{"formula": "Sn2CdSeTe2", "sg": "P3m1, no. 156", "xc": "AM05", "unit cell volume [Å³]": 169.4, "number of formula units Z": 1}
{"formula": "MnSO4", "sg": "I41/amd", "xc": "DFT (PBE)", "volume of the conventional unit cell (24 atoms) [Å³]": 280.8}
{"formula": "Pb3GeSn2", "sg": "P3m1, no. 156", "xc": "r2SCAN meta-GGA", "unit cell volume [Å³]": 435.3, "number of formula units Z": 2, "volume per atom [Å³]": 36.27}
{"formula": "KAgF2", "sg": "Pmma, no. 51", "xc": "vdW-DF3-opt2", "cell volume V (Z = 2) [Å³]": 131.1}
{"formula": "In2Pa2S5", "sg": "Cmce, no. 64", "xc": "r2SCAN+rVV10", "volume of the unit cell (Z = 4) [Å³]": 879.5}
{"formula": "gamma-WO3", "xc": "HSEsol", "conventional cell volume (32 atoms) [Å³]": 431.0, "volume per atom [Å³]": 13.47}
{"formula": "Ti3O5(OH)2", "sg": "Cm", "xc": "HSE06 hybrid DFT", "volume of the unit cell (Z = 4) [Å³]": 543.8, "volume per atom [Å³]": 11.33}
{"formula": "elpasolite Cs2LiLuCl6", "xc": "HSE06 hybrid DFT", "unit cell volume (40 atoms) [Å³]": 1155}